First-principles data

HSEsol predicts that Pb31 Se32 Te1 in No. 12 has a unit-cell volume (Z = 2) of 3635 Å³.